Q: What does r²SCAN give for Ag7Au2 in P-62m, #189?
A: The conventional cell volume (Z = 1) is 157.6 Å³.

Task: estimate the r2SCAN+rVV10 result for AlZnAgTe3 in C2221, #20.
Answer: conventional cell volume (24 atoms) 709.0 Å³ and volume per atom 29.54 Å³

Q: What does r²SCAN give for PtRh2Sc3 in P4/mmm, #123?
A: The conventional cell volume is 101.6 Å³ and the number of atoms in the cell is 6.

Q: What does r2SCAN+rVV10 give for GdKSiS4 in P21, #4?
A: The conventional cell volume (14 atoms) is 341.2 Å³.

Task: estimate the r2SCAN+D4 result for LiO in P-6m2, #187.
Answer: conventional cell volume (4 atoms) 32.40 Å³

Q: What does HSE06 give for Ni3W in Pmmn, #59?
A: The conventional cell volume (Z = 2) is 91.88 Å³.

Task: estimate the r²SCAN result for Ti3GeO8 in Cmmm, #65.
Answer: conventional cell volume (Z = 2) 243.4 Å³

Q: What does r2SCAN+D3(BJ)-ATM give for HgLi2SiS3Te in Cm, #8?
A: The conventional cell volume is 359.2 Å³ and the number of formula units Z is 2.

Task: estimate the PBEsol result for NiLaON in Pmmm, #47.
Answer: conventional cell volume (Z = 1) 50.84 Å³

Q: What does r²SCAN give for ZnHgCs2F6 in Fm-3m, #225?
A: The conventional cell volume is 674.8 Å³ and the number of formula units Z is 4.

Task: estimate the PBEsol result for AuMg in R-3m, #166.
Answer: conventional cell volume (hexagonal axes) 103.4 Å³ and number of formula units Z 3

Task: estimate the SevenNet-l3i5 (machine-learned potential) result for δ-Al3Pd2 in P-3m1.
Answer: conventional cell volume 81.32 Å³, number of formula units Z 1 and volume per atom 16.26 Å³

Task: estimate the MACE-MPA-0 (machine-learned potential) result for rock-salt CdTe in Fm-3m, #225.
Answer: conventional cell volume 231.9 Å³ and number of formula units Z 4

Q: What does r²SCAN give for delta-CsPbI3 in Pnma?
A: The conventional cell volume is 931.8 Å³, the number of formula units Z is 4 and the volume per atom is 46.59 Å³.

Task: estimate the r²SCAN result for NaBiSe2 in R-3m.
Answer: conventional cell volume (hexagonal axes) 322.0 Å³ and number of atoms in the cell 12

Q: What does PBEsol give for FeMn3Si4 in R3, #146?
A: The conventional cell volume (hexagonal axes, Z = 3) is 264.8 Å³.

Q: What does r²SCAN give for CdBeGe2As4 in I-4, #82?
A: The conventional cell volume (16 atoms) is 359.5 Å³.

Q: What does PBE give for WSn3O8 in Immm, #71?
A: The conventional cell volume (24 atoms) is 306.2 Å³.

Q: What does SCAN give for cubic perovskite CuCsCl3?
A: The conventional cell volume (5 atoms) is 118.9 Å³.

Task: estimate the PBEsol result for MnCu in P4/mmm.
Answer: conventional cell volume 23.48 Å³, number of formula units Z 1 and volume per atom 11.74 Å³

Q: What does r²SCAN give for AlGa3N2P2 in Amm2, #38?
A: The conventional cell volume (16 atoms) is 244.5 Å³.

Task: estimate the r²SCAN result for TaIn24As7O56 in C2, #5.
Answer: conventional cell volume 2029 Å³, number of atoms in the cell 176 and volume per atom 11.53 Å³

Task: estimate the r²SCAN result for Ba3LaMg10Si6 in I4mm.
Answer: conventional cell volume (Z = 2) 990.3 Å³

Q: What does PBEsol give for rutile (TiO2)?
A: The conventional cell volume is 62.31 Å³, the number of formula units Z is 2 and the volume per atom is 10.38 Å³.

Task: estimate the PET-OMat-S+D3(BJ) (machine-learned potential) result for Sr3P2 in P-3m1.
Answer: conventional cell volume 148.7 Å³ and number of atoms in the cell 5

Q: What does r²SCAN give for GaPtSr in P213, #198?
A: The conventional cell volume (12 atoms) is 301.3 Å³.

Q: What does HISS give for Ni6GeSi2 in P-62m, #189 (remark: doubtful: it relaxed to a cell whose proportions differ from the given one's by over 8%)?
A: The conventional cell volume is 98.64 Å³ and the number of atoms in the cell is 9.

Task: estimate the SevenNet-0 (machine-learned potential) result for Hf3TiO8 in Pmm2.
Answer: conventional cell volume (12 atoms) 133.2 Å³

Q: What does r²SCAN give for Au4Pd4NiTa in Amm2, #38?
A: The conventional cell volume is 313.8 Å³ and the number of formula units Z is 2.

Task: estimate the r2SCAN+SOC result for LaBaS2F in P4/nmm, #129.
Answer: conventional cell volume 261.6 Å³ and number of atoms in the cell 10

Q: What does rev-vdW-DF2 give for HfZrTiS2Se4 in Cm?
A: The conventional cell volume is 420.5 Å³ and the number of atoms in the cell is 18.

Task: estimate the MACE-MPA-0 (machine-learned potential) result for hexagonal MgB2.
Answer: conventional cell volume 28.38 Å³, number of atoms in the cell 3 and volume per atom 9.461 Å³